Calculated properties

When Mg2Cd3HgTe6 (space group C2) is calculated with PET-MAD-S 1.6+D3(BJ) (machine-learned potential), the volume of the unit cell is 817.2 Å³ and the number of atoms in the cell is 24. We ran DFT (LDA) on Hf2Ta2C3 (space group R-3m) and found that its volume of the unit cell (hexagonal axes) is 263.6 Å³ and its number of formula units Z is 3. We ran r2SCAN+U on MnAl2O4 (manganese aluminum oxide) (space group Pnma) and found that its volume of the unit cell (28 atoms) is 294.6 Å³ and its volume per atom is 10.52 Å³. When MgZn4Se5 (space group R-3m) is calculated with DFT (PBEsol), the volume of the unit cell (hexagonal axes) is 560.9 Å³, the number of formula units Z is 3 and the volume per atom is 18.70 Å³. We ran rVV10 on Hf2Pt2Se7Te (space group Pm) and found that its volume of the unit cell (12 atoms) is 294.6 Å³ and its volume per atom is 24.55 Å³. When MgIrSn2 (space group Cmcm) is calculated with vdW-DF2, the volume of the unit cell is 368.4 Å³, the number of atoms in the cell is 16 and the volume per atom is 23.03 Å³. We ran r2SCAN+U on Sr2CoGaO5 (space group Cc) and found that its volume of the unit cell (36 atoms) is 483.1 Å³. We ran DFT (r2SCAN) on YPtAl4Ge2 (space group R-3m) and found that its volume of the unit cell (hexagonal axes) is 467.0 Å³ and its number of formula units Z is 3. We ran DFT (PBEsol) on Bi2TaNbO8 (space group P2) and found that its volume of the unit cell (12 atoms) is 157.4 Å³. We ran DFT (PBE) on M'-yttrium tantalate (space group P2/c) and found that its volume of the unit cell (12 atoms) is 151.0 Å³. When Mo3PtN (space group Pm-3m) is calculated with DFT (r2SCAN), the volume of the unit cell (Z = 1) is 67.90 Å³ and the volume per atom is 13.58 Å³. When BaPb2Ti2O7 (space group R32) is calculated with DFT (r2SCAN), the volume of the unit cell (hexagonal axes) is 689.8 Å³ and the number of formula units Z is 3. When Cu2InGaO4 (space group C2/m) is calculated with DFT (PBEsol), the volume of the unit cell is 196.9 Å³, the number of formula units Z is 2 and the volume per atom is 12.31 Å³. When PbGe9 (space group Imm2) is calculated with DFT (PBE), the volume of the unit cell (Z = 2) is 512.2 Å³. When LaGa2 (space group P6/mmm) is calculated with PET-MAD-S 1.6 (machine-learned potential), the volume of the unit cell (3 atoms) is 70.87 Å³. When Sr2MgZn (space group P4/mmm) is calculated with PET-OMat-S (machine-learned potential), the volume of the unit cell is 132.5 Å³, the number of formula units Z is 1 and the volume per atom is 33.13 Å³.